Calculated properties

r²SCAN+rVV10 run on Sn2AsSe [#141] finished: EFG tensor eigenvalue Vzz for Se = -7.02 ×10²¹ V/m², electric field gradient asymmetry η at the selenium nucleus = 0.00
HSE06 hybrid DFT run on A-type La2O3, (Va_{La}–Y_{La}) defect complex finished: pair binding energy ((Y_{La}–Va_{La})′′′ formed from Y_{La}× + Va_{La}′′′, positive if bound) = 0.04 eV
r2SCAN meta-GGA run on Ba2Rh2Ga3 [P21/c] finished: ρλ product along the least favorable axis = 34.6 ×10⁻¹⁶ Ω m²
HSE06+SOC run on LaAgSnTe3 [#11], n-type carriers finished: absolute Seebeck coefficient S(T = 900 K) at doping level N = 1e+18 cm⁻³ = -646 μV/K, absolute Seebeck coefficient S(T = 900 K) at doping level N = 1e+19 cm⁻³ = -470 μV/K, absolute Seebeck coefficient S(T = 900 K) at doping level N = 1e+20 cm⁻³ = -277 μV/K, absolute Seebeck coefficient S(T = 900 K) at doping level N = 1e+21 cm⁻³ = -101 μV/K